Calculated properties

Compound; Symmetry; Functional; Formation energy from the elements [eV/atom]
TlFeMo₂O₈; P-3m1, #164; HSE06; -1.80